When orthorhombic CeNi4Si (Cmmm) is calculated with r2SCAN meta-GGA, the G-modulus is 67 GPa and the Young's modulus (Y) is 177 GPa. We ran r2SCAN+U on La2MoO5 (P4/m) and found that its DOS effective mass m_d* of the conduction band is 7.6 m_0, its 300 K effective density of conduction-band states N_C is 5.3e+20 per cm³, its ΔE to next CB (same spin) is 0.00 eV, its hole effective mass is 3.9 m_0, its density-of-states mass m_d* for holes is 7.5 m_0 and its effective DOS N_v (T = 300 K) is 5.1e+20 per cm³. We ran r2SCAN with HSE06 band edges on Ce substituting for Ge in monoclinic Al1 Ge1 S3 Tl1 (P2_1/m) (optimal growth conditions for forming the defect) (remark: further charges may be stable) and found that its formation energy (charge +2, Fermi level at VBM) is 2.69 eV, its formation energy (charge +1, Fermi level at VBM) is 2.42 eV and its formation energy (charge 0, Fermi level at VBM) is 2.80 eV. When Dy3Ga5 (Pnma) is calculated with r2SCAN meta-GGA, the intraband plasma frequency is 2.33 eV, the v_F,rms is 3.08 ×10⁵ m/s, the electrical resistivity times electron MFP is 30.9 ×10⁻¹⁶ Ω m², the lowest Drude plasma frequency is 2.10 eV, the largest principal plasma frequency is 2.60 eV and the resistivity × MFP along the best axis is 25.5 ×10⁻¹⁶ Ω m². We ran r2SCAN meta-GGA on the Mössbauer signal from 119Sn nuclei in orthorhombic Mg5Ga2Sn2 (Cmce) and found that its δ(Sn) relative to CaSnO3 or SnO2 is 2.42 mm/s, its quadrupole splitting (QS) at the Sn site is 1.43 mm/s, its EFG tensor eigenvalue V_zz for Sn is -16.9 ×10²¹ V/m² and its tin electric field gradient (EFG) asymmetry parameter is 0.38. We ran r2SCAN meta-GGA on monoclinic Mg5CdS6 (C2/m) (T = 600 K) and found that its phonon frequency below which 50% of the heat is carried is 57 cm^-1 and its phonon frequency below which 90% of the heat is carried is 235 cm^-1. We ran r2SCAN+rVV10 on rhombohedral Cs3Ce3ThSe8 (R-3m) and found that its Th 5f PDOS per atom integrated over occupied states is 0.6, its mean energy of the filled thorium 5f states measured from the valence band edge is -2.10 eV, its Se 4p PDOS per atom integrated over occupied states is 4.7 and its mean energy of the filled selenium 4p states measured from the valence band edge is -2.62 eV. We ran HSE06 hybrid DFT on trigonal La2GaAlBr2 (P3m1) and found that its calculated energy band gap is 0.0 eV. When tetragonal Rb2CaEuSb2 (P-4m2) is calculated with r2SCAN+rVV10, the net magnetization is 0.0 Bohr magnetons per atom. When monoclinic C6H7NO3S (P21/c) is calculated with r2SCAN+rVV10, the formation enthalpy is -0.4 eV per atom. We ran r2SCAN meta-GGA on orthorhombic Ca3Pd3TlPb2 (Amm2) and found that its reflectivity at 450 nm is 51 %, its reflectivity at 550 nm is 59 %, its reflectivity at 633 nm is 63 % and its reflectivity at 650 nm is 63 %. When tetragonal LaCuNb2O7Cl (P4/mmm) is calculated with HSE06 hybrid DFT, the calculated direct band gap is 2.52 eV. When Nb3Fe2Au (P4/mmm) is calculated with PET-OMat-S (machine-learned potential) (remark: without LO-TO splitting), the top zone-centre optical mode is 229 cm^-1. We ran HSE06 hybrid DFT on a chemically disordered alloy of MoSTe (P63/mmc) and found that its calculated electronic band gap E_g with SOC included is 1.32 eV, its calculated direct band gap is 1.75 eV and its calculated band gap bowing parameter is 0.14 eV. We ran r2SCAN+rVV10 with HSE06 band edges on C_As in rhombohedral HgInAsSe (R3m) and found that its (0/-1) level relative to the valence band maximum is 0.02 eV and its (0/-1) level's depth below the conduction band minimum is 0.18 eV. When rhombohedral Y3Ni8Zn (R3m) is calculated with r2SCAN meta-GGA, the ε_2^inter(3 eV) is 13 and the ε_2^inter(5 eV) is 8.3. When orthorhombic CuS is calculated with r2SCAN meta-GGA, the averaged Cu self-IFC is 84 N/m and the averaged S self-IFC is 163 N/m. We ran r2SCAN+rVV10 on cubic titanium nitride (100) on top of hexagonal Hf3Al3C5 (0001) and found that its work of separation (WoS) is 2.03 J m-2, its shortest interatomic distance across the interface is 1.95 Å and its work function of TiN minus that of Hf3Al3C5 is -0.510 eV. When rhombohedral Sc6GaN7 (R-3) is calculated with PET-OMat-S (machine-learned potential) (remark: without LO-TO splitting), the top zone-centre optical mode is 577 cm^-1. When rhombohedral Zn2Ga6Al3 (R-3m) is calculated with r2SCAN meta-GGA, the L* is 96, the CIE a* is 0.00, the CIELAB b* (+ yellow, − blue) is 0.00 and the C* is 0.00. We ran r2SCAN+rVV10 on R-3m PtCoO2(11-20) on P42/mnm CoF2(100) (remark: this method failed a lab check: work of separation) and found that its work of separation (WoS) is 1.80 J m-2. We ran r2SCAN meta-GGA on hexagonal Zr6Bi2P (P-62m) and found that its plasma frequency ω_p is 2.3 eV, its root mean square electron velocity on the Fermi surface is 0.25 ×10⁶ m/s, its Allen–Dynes logarithmically averaged phonon energy is 15 meV, its coupling-weighted RMS phonon energy is 18 meV, its λ⟨ω²⟩ is 200 meV² and its median phonon energy weighted by α²F(ω)/ω is 16 meV. We ran r2SCAN meta-GGA on trigonal MgZn4S5 (P3m1) and found that its E above hull is 18 meV atom⁻¹, its E_coh per atom is 3.34 eV per atom and its D_calc is 3.67 g/cm3. We ran r2SCAN meta-GGA on cubic Sr4H5F3 (P-43m) and found that its bulk modulus B_0 is 50 GPa. When cubic TaIr3 (110) on top of cubic Co2MnSi (110) is calculated with r2SCAN+rVV10, the work of separation (WoS) is 5.21 J m-2, the shortest interatomic distance across the interface is 2.44 Å and the work function of TaIr3 minus that of Co2MnSi is -0.24 eV. When hexagonal Hf4InC2Bi (P-6m2) is calculated with r2SCAN meta-GGA, the density of states at the Fermi level with spin-orbit coupling is 0.26 per eV per atom. We ran r2SCAN+rVV10 on Fr2KLuI6 (Fm-3m) and found that its DOS effective mass m_d* of the conduction band is 4.9 m_0, its 300 K effective density of conduction-band states N_C is 2.7e+20 per cm³, its energy difference between the first and second conduction bands is 0.00 eV, its hole effective mass is 1.6 m_0, its density-of-states mass m_d* for holes is 6.1 m_0 and its effective DOS N_v (T = 300 K) is 3.8e+20 per cm³. When tetragonal CeIrGaH (P4/nmm) is calculated with r2SCAN meta-GGA, the formation enthalpy is -0.7 eV per atom. When MgRh4Zn3 (R-3m) is calculated with r2SCAN meta-GGA, the mean Bader charge on magnesium atoms is 1.60 e, the mean Bader charge on rhodium atoms is -0.70 e and the mean Bader charge on zinc atoms is 0.41 e. We ran r2SCAN meta-GGA on LaRh2SnSb (P4/nmm) and found that its intraband plasma frequency is 3.66 eV, its v_F,rms is 4.56 ×10⁵ m/s, its electrical resistivity times electron MFP is 17.6 ×10⁻¹⁶ Ω m², its lowest Drude plasma frequency is 2.23 eV, its largest principal plasma frequency is 4.20 eV and its resistivity × MFP along the best axis is 13.4 ×10⁻¹⁶ Ω m². When trigonal SrLaAg2Ge2 (P-3m1) is calculated with GGA-PBEsol (remark: doubtful: it relaxed to a cell whose proportions differ from the given one's by over 8%), the DOS near E_F (about ±0.2 eV) is 0.634 states/eV per atom, the polycrystalline shear modulus in the Voigt-Reuss-Hill approximation is 33.02 GPa, the E_VRH is 83.72 GPa, the single-crystal elastic constant C11 is 130.8 GPa, the single-crystal elastic constant C12 is 37.91 GPa and the single-crystal elastic constant C13 is 43.54 GPa. When rhombohedral KAg2SbBr6 (R3) is calculated with r2SCAN+rVV10 shifted to the HSE06 gap, the long-wavelength index of refraction is 2.12, the high-frequency dielectric constant is 4.52, the refractive index at a wavelength of 589 nm is 2.24, the long-wavelength Δn is 0.022, the birefringence Δn at 589 nm is 0.033 and the Abbe coefficient is 12.